{"formula": "Lu3TaO7", "sg": "Amm2", "xc": "r²SCAN", "cell volume (Z = 2) [Å³]": 282.0}
{"formula": "Sc4HfTaCo6", "sg": "No. 139", "xc": "HSE12s", "unit-cell volume [Å³]": 401.4, "number of atoms in the cell": 24}
{"formula": "Ca2MgPoO6", "sg": "No. 14", "xc": "r²SCAN", "cell volume V [Å³]": 248.6, "number of atoms in the cell": 20}
{"formula": "HfIr5In4", "sg": "No. 123", "xc": "r²SCAN", "conventional cell volume [Å³]": 169.6, "number of atoms in the cell": 10}